Computed values

[WC] Ag2 Al2 S3 Te1 (space group C2): cell volume V = 363.9 Å³, number of atoms in the cell = 16
[r2SCAN+rVV10] NaAB (space group Pbca): unit cell volume = 565.1 Å³, number of atoms in the cell = 64
[DFT (PBEsol)] Ge1 Mg2 N4 Si1 (space group P21): unit-cell volume = 179.3 Å³, number of formula units Z = 2, volume per atom = 11.20 Å³
[r2SCAN-L] pyrite-type NiSe2 (space group Pa-3): volume of the conventional unit cell (12 atoms) = 211.0 Å³, volume per atom = 17.58 Å³
[HSE06 hybrid DFT] C1 Si1 Sn2 (space group P3m1): cell volume V = 84.84 Å³, number of formula units Z = 1
[r2SCAN meta-GGA] α-RhBi2: volume of the conventional unit cell (Z = 4) = 297.5 Å³, volume per atom = 24.79 Å³
[r2SCAN meta-GGA] C4 S2 Sc8 Se1 Te1 (space group Imm2): conventional cell volume = 522.2 Å³, number of formula units Z = 2
[r2SCAN meta-GGA] YPd7Cu5 (space group Imm2): unit cell volume (26 atoms) = 378.6 Å³
[DFT (PBEsol)] Al1 In1 Te2 (space group R-3m): unit cell volume (hexagonal axes, 12 atoms) = 328.1 Å³
[revPBE] P-phase NaNbO3 (space group Pbcm): volume of the unit cell (Z = 8) = 505.6 Å³, volume per atom = 12.64 Å³
[r2SCAN+rVV10] CuC5NH3I4 (space group P-1): unit cell volume (Z = 2) = 546.3 Å³
[r2SCAN meta-GGA] Ag1 Al2 Co1 (space group Fm-3m): cell volume V = 217.5 Å³, number of atoms in the cell = 16, volume per atom = 13.59 Å³